Simulation summary

monoclinic Tl4CoBr6 (space group Cc, No. 9) was studied in r2SCAN+U+rVV10, where its local magnetic moment on Co equals 2.57 μB.

monoclinic AuAlS2 (space group P2/c, No. 13) was studied in PET-OMat-S+D3(BJ) (machine-learned potential) (remark: without LO-TO splitting), where its maximum zone-center phonon frequency (no LO-TO splitting) equals 443 cm-1.

Ca3CdON2 (space group P4/mmm) was studied in HSE06, where its computed electronic band gap equals 0.67 eV.

LuRh2(110) [Fd-3m] deposited on GdAlO3(100) [Pnma] was studied in r2SCAN+rVV10 (remark: this method failed a lab check: work of separation), where its work of separation (WoS) equals 2.18 J/m^2.

Within r2SCAN + spin-orbit coupling, holes in orthorhombic LiAlSe2 (lithium aluminum selenide) (space group Pna21, No. 33) is found to have a peak thermoelectric power factor per relaxation time at 300 K for a thermopower magnitude of 100 μV/K or more of 6.5 ×10¹⁰ W/(m K² s).

Within HSE06, hexagonal Cs2BO3 (space group P63/mmc, No. 194) is found to have a computed electronic band gap of 1.93 eV.

A (010) slab of triclinic P4O7Se (space group P-1, No. 2) was studied in r2SCAN+rVV10, where its γ_surf equals 0.14 J/m^2.

Within HSE06, PdTe2 (space group P-3m1) is found to have an electronic DOS in a window of about ±0.4 eV centered on the Fermi energy of 0.393 states/eV per atom.